Simulation summary

formula; symmetry; case; theory; remark; result
BSi2As; I-42d; at 4.5 GPa; PET-OMAD-S (machine-learned potential); -; frequency of the lowest Γ-point optical mode (negative values denote imaginary frequencies) 141.4 1/cm
Ga4InAsSb4; R3m, rhombohedral; -; PET-OMat-S (machine-learned potential); -; frequency of the lowest Γ-point optical mode (negative values denote imaginary frequencies) 28.71 1/cm
Ga7P2As2Sb3; R3m, rhombohedral; -; GGA-PBEsol; -; frequency of the lowest Γ-point optical mode (negative values denote imaginary frequencies) 29.92 1/cm
YAg2GaS4 (yttrium silver gallium sulfide); I-4, tetragonal; -; HSE12s; -; frequency of the lowest Γ-point optical mode (negative values denote imaginary frequencies) 38.13 1/cm
V2Ag2MgBaO8; P-3, trigonal; -; HSE06 hybrid DFT; -; frequency of the lowest Γ-point optical mode (negative values denote imaginary frequencies) 41.49 1/cm
PtNi3O6; R3; +2% biaxial strain in the (0001) plane; r2SCAN meta-GGA; -; frequency of the lowest Γ-point optical mode (negative values denote imaginary frequencies) 177.3 1/cm
ScCdNi4; F-43m; -1% uniaxial strain along [001]; r2SCAN meta-GGA; -; frequency of the lowest Γ-point optical mode (negative values denote imaginary frequencies) 136.0 1/cm
LiZrRhSi; F-43m; -; HSE06 hybrid DFT; -; frequency of the lowest Γ-point optical mode (negative values denote imaginary frequencies) 213.5 1/cm
gamma-gallium selenide; R3m, rhombohedral; -0.8% strain applied along the [11-20] axis; r²SCAN+D3(BJ); -; frequency of the lowest Γ-point optical mode (negative values denote imaginary frequencies) 59.27 1/cm
intermetallic Mn2Fe2PdPt; P2/m, monoclinic; -; MACE-MPA-0 (machine-learned potential); not the ground state; frequency of the lowest Γ-point optical mode (negative values denote imaginary frequencies) 70.01 1/cm
intermetallic ZnNi2In; P63/mmc, hexagonal; -; GGA-PBEsol; -; "frequency of the lowest Γ-point optical mode (negative values denote imaginary frequencies) 98.60 1/cm; phonon-limited in-plane resistivity ρ_ab at 300 K 6.853 micro-ohm cm; phonon-induced electrical resistivity in the c direction at 300 K 11.61 micro-ohm cm; λ 0.227; electron mean free path λ (300 K) 12.46 nm"
intermetallic BaSr2Mg; P4/mmm, tetragonal; -; HSE06 hybrid DFT; -; frequency of the lowest Γ-point optical mode (negative values denote imaginary frequencies) 42.92 1/cm
intermetallic MnRh2; C2/m, monoclinic; lattice parameters set to MnPd2 values; r2SCAN meta-GGA; -; frequency of the lowest Γ-point optical mode (negative values denote imaginary frequencies) 88.09 1/cm
rock-salt TiC; Fm-3m; +0.75% uniaxial strain along [001]; HSE03; -; frequency of the lowest Γ-point optical mode (negative values denote imaginary frequencies) 511.3 1/cm
Y2ScBN4; Pmmm; -; PET-MAD-S 1.6 (machine-learned potential); -; frequency of the lowest Γ-point optical mode (negative values denote imaginary frequencies) -650.4 1/cm
Ti3Si4C7; R3m, rhombohedral; -; GGA-PBEsol; -; frequency of the lowest Γ-point optical mode (negative values denote imaginary frequencies) 36.27 1/cm
Ca2Pd3Si; R-3m; -; SevenNet-0 (machine-learned potential); -; frequency of the lowest Γ-point optical mode (negative values denote imaginary frequencies) 68.16 1/cm
GaAgSeTe; Cc, monoclinic; -; HSE06 hybrid DFT; -; frequency of the lowest Γ-point optical mode (negative values denote imaginary frequencies) 32.41 1/cm
MoSi2-type AlAu2; I4/mmm, tetragonal; +1.6% strain along [110], no Poisson relaxation; r2SCAN meta-GGA; -; frequency of the lowest Γ-point optical mode (negative values denote imaginary frequencies) 78.02 1/cm
ZnLuNO; Pmma; -; r2SCAN meta-GGA; -; "frequency of the lowest Γ-point optical mode (negative values denote imaginary frequencies) -86.16 1/cm; average high-frequency dielectric constant 5.330; long-wavelength index of refraction (isotropic average) 2.309"
BeCdGe2Bi4; I-4, tetragonal; -; SevenNet-0 (machine-learned potential); -; frequency of the lowest Γ-point optical mode (negative values denote imaginary frequencies) 25.54 1/cm
wurtzite cadmium sulfide; -; -2.25% strain along [1-100], no Poisson relaxation; HISS+SOC; -; frequency of the lowest Γ-point optical mode (negative values denote imaginary frequencies) 44.27 1/cm
LiAgB2Te4; I-4; -; MACE-MPA-0 (machine-learned potential); doubtful: it relaxed to a cell whose proportions differ from the given one's by over 8%; frequency of the lowest Γ-point optical mode (negative values denote imaginary frequencies) 33.00 1/cm
LiYBr4; C2/m; -; PET-MAD-S 1.6+D3(BJ) (machine-learned potential); -; frequency of the lowest Γ-point optical mode (negative values denote imaginary frequencies) 58.56 1/cm